formula & method & Sommerfeld coefficient [mJ/(mol K²)] \\
\hline
Pb (Fm-3m, fcc) & experiment & 3.14 \\
UIr & experiment & 48.4 \\
Hf & experiment & 2.21 \\
UPdSb (P63/mmc, CaIn2 type, low-temperature C/T, lowest T or extrapolated to 0 K) & experiment & 62.1 \\
Sc0.759In0.241 (P63/mmc, D0_19, total, including spin-fluctuation enhancement) & experiment & 23.7 \\
LaMgZn2 (polycrystal) & experiment & 5.4 \\
Sm0.77Y0.23S (uncertainty 0.005, scattered data) & experiment & 14 \\
Cu (low temperature) & experiment & 0.7 \\